Pb2CaB6O12 [R-3, no. 148] by WC → calculated bandgap 4.35 eV
CsMgScBr6 [P312, no. 149] by DFT-HSE06 → calculated bandgap 4.73 eV
β-CuSe by r2SCAN+rVV10 → calculated bandgap 0.00 eV
Tl2Se5 [I4/m, no. 87] by DD-r2SCANH → calculated bandgap 1.39 eV
SnGeTe2 [R-3m, no. 166] by DFT-HSE06 → calculated bandgap 0.43 eV
Ta2V4Ga3C3 [C2/c, no. 15] by DFT-r2SCAN → calculated bandgap 0.00 eV
ThN2 [Pa-3, no. 205] by DFT-r2SCAN → calculated bandgap 1.87 eV
MgVPd14 [P4/mmm, no. 123] by DFT-r2SCAN → calculated bandgap 0.00 eV
Ir2ZnGa [P4/mmm, no. 123] by HISS → calculated bandgap 0.00 eV
KIrS2 [P-3m1] by DD-r2SCANH → calculated bandgap 2.32 eV
LaAuGa6 [P4/mmm, no. 123], at a pressure of 10 GPa by HSE12s → calculated bandgap 0.00 eV
K2LaReO6 [Fm-3m, no. 225] by DFT-HSE06 → calculated bandgap 2.90 eV
Ce4Si3S12 [R3c, no. 161] by DFT-HSE06 → calculated bandgap 3.00 eV; vs measured: band gap 2.38 eV (trigonal)
corundum-type Mg4Ta2O9 by RPBE → calculated bandgap 4.30 eV
WO3 [I4_1md, no. 109] by r2SCAN+U → calculated bandgap 3.62 eV; vs measured: WO3 (P21/c): band gap 2.62 eV
Ag4MnSe4 [I-42m, no. 121] by DFT-r2SCAN → calculated bandgap 0.00 eV
PbCoRuO6 [P312, no. 149] by DFT-HSE06 → calculated bandgap 0.87 eV
LaMoAsO [P4/nmm, no. 129] by DFT-r2SCAN → calculated bandgap 0.00 eV
KYRuH6 [F-43m] by DFT-HSE06 → calculated bandgap 3.67 eV
Ti2VSi3 [Amm2, no. 38], (010) plane strained biaxially by +1% by AM05 → calculated bandgap 0.00 eV
Ni2Sb3Te [Pm, no. 6] by DFT-r2SCAN → calculated bandgap 0.00 eV
GaB2As3 [P6_3mc, no. 186], in the AlB2As3 lattice by HSEsol → calculated bandgap 0.48 eV
Ta2SiGe3 [P3m1] by WC → calculated bandgap 0.00 eV; vs measured: TaGe1.5Si0.5 (alloy): band gap 0 eV (metallic, no gap)
ZnSnSb2 [I-42d, no. 122], (110) plane strained biaxially by -2% by DFT-HSE06 → calculated bandgap 0.52 eV; vs measured: unstrained ZnSnSb2 (chalcopyrite, I-42d): band gap 0.4 eV
yavapaiite-type BaHf(PO4)2 by DFT-HSE06 → calculated bandgap 6.82 eV
anti-K2NiF4-type Ba4Sb2O by DFT-r2SCAN → calculated bandgap 0.97 eV
Ca2MnSe3 [Cmcm, no. 63] by DFT-HSE06 → calculated bandgap 2.70 eV
La6P2SeS3 [C2/m, no. 12] by DFT-HSE06 → calculated bandgap 0.00 eV
Ti3Sn [Cmcm], +2.25% shear strain between [100] and [010] by BEEF-vdW → calculated bandgap 0.00 eV
CaMgSe2 [P4/mmm, no. 123] by DD-RSH-CAM → calculated bandgap 2.34 eV
La2Au2Sn [Immm] by DFT-r2SCAN → calculated bandgap 0.00 eV
CoPdP [P4/nmm, no. 129] by HISS+SOC → calculated bandgap 0.00 eV